Simulation summary

r²SCAN+U gives CrSnO2 (P63/mmc) a magnetic moment per atom of 0.75 Bohr magnetons per atom.

r²SCAN gives Ca2NTl (Cmcm, no. 63) an ωp of 3.05 eV, an rms Fermi velocity ⟨v_F²⟩^(1/2) of 5.07 ×10⁵ m/s, a ρ0 × λ of 29.3 ×10⁻¹⁶ Ω m², a minimum unscreened plasma frequency of 0.52 eV, a largest principal plasma frequency of 4.25 eV and a ρ × λ (best axis) of 15.5 ×10⁻¹⁶ Ω m².

r²SCAN predicts that Co7Hf (P4/mmm, no. 123) has a DOS(EF) of 0.58 per eV per atom.

r²SCAN+U gives AlCoCu2O7Sr2 (Ima2, no. 46) a computed minimum vertical gap between the valence and conduction bands of 1.61 eV.

HSE gives a tungsten divacancy in 2H-tungsten diselenide (P63/mmc, no. 194) (remark: the host may rearrange around v_W–v_W(-1)) an ε(0/-) − Ev of 0.63 eV, an Ec − ε(0/-) of 0.82 eV, an ε(-/2-) − Ev of 0.80 eV and an Ec − ε(-/2-) of 0.65 eV.

r²SCAN with HSE06 band edges gives B on Ge's site in Ge5Si11 (Cm) (site 2a at 0.53 0 0.61, in the growth that favours it most) a formation energy with the Fermi level at midgap of 0.62 eV.

GGA-PBEsol predicts that O6PbSc2Zr (R32, no. 155) has a conduction-band effective mass of 0.75 m₀.

PET-OMat-S (machine-learned potential) gives AgCo4Nb (F-43m, no. 216) a longitudinal acoustic velocity (polycrystalline average) of 5.290 km/s, an isotropic aggregate VS of 2.741 km/s and a Debye temperature from elastic constants of 390.6 K.